compound; space group; case; method; result
monoclinic OsPS; P2₁/c, No. 14; temperature: 300; DFT-r2SCAN; phonon mean free path at 50% cumulative lattice thermal conductivity at 300 K (BTE, r2SCAN) 223.3 nm
LaSi3N5; P212121; -; DFT-r2SCAN; "phonon mean free path at 50% cumulative lattice thermal conductivity at 300 K (BTE, r2SCAN) 152.9 nm; κL (avg., isotopically pure, 300 K, r2SCAN-BTE) 7.87 W m-1 K-1; 4-phonon to total scattering rate ratio for heat-carrying modes (phonon BTE, r2SCAN, 300 K) 4 %"